{"formula": "Be1 Ru3", "sg": "P4/mmm", "xc": "r2SCAN meta-GGA", "formation enthalpy [eV atom⁻¹]": -0.1}
{"formula": "Cl8 Pt5 Te2", "sg": "C2/m", "xc": "r²SCAN+D4", "formation enthalpy [eV atom⁻¹]": -0.5}
{"formula": "Br1 F5 Fe2", "sg": "Cmmm", "xc": "r²SCAN+rVV10", "formation enthalpy [eV atom⁻¹]": -2.3}
{"formula": "S4 Sr3 Yb1", "sg": "Pm3̄m", "xc": "r2SCAN meta-GGA", "formation enthalpy [eV atom⁻¹]": -2.4}